First-principles data

r2SCAN+D4 run on cubic vacancy-ordered double perovskite Rb2TeI6 finished: E_form = -0.88 eV per atom
r2SCAN+rVV10 run on Rb2SnTeSe2 in P-1 finished: E_form = -0.99 eV per atom
DFT-r2SCAN run on B7N2P4As in R3m finished: E_form = -0.21 eV per atom
DFT-r2SCAN run on RhZn2F8 in No. 12 finished: E_form = -2.14 eV per atom
MS-B86bl run on CoNiAs in F-43m finished: E_form = -0.17 eV per atom
DFT-r2SCAN run on RhBaF5 in No. 19 finished: E_form = -2.91 eV per atom
r2SCAN+rVV10 run on Ni4HfAs4 in No. 6 finished: E_form = -0.46 eV per atom
r2SCAN+U run on PuScRbBr6 in No. 163 finished: E_form = -1.97 eV per atom
r2SCAN+rVV10 run on ZnK2Cl4 in No. 33 finished: E_form = -1.96 eV per atom
r2SCAN+rVV10 run on SnCoNiS4 in No. 129 finished: E_form = -0.20 eV per atom
r2SCAN+D3(BJ) run on ZnGeSe3 in No. 148 finished: E_form = -0.32 eV per atom
DFT (LDA) run on PdFeCo2 in No. 129 finished: E_form = 0.05 eV per atom
DFT-r2SCAN run on MoLiCsO4 in No. 216 finished: E_form = -2.32 eV per atom
DFT-r2SCAN run on Mg4RhPdGe2 in P-6m2 finished: E_form = -0.49 eV per atom
DFT-PBEsol run on Mn5Si3O12 garnet finished: E_form = -2.01 eV per atom
DFT-r2SCAN run on Co4Ge in C2/c, spins ferromagnetic finished: E_form = 0.05 eV per atom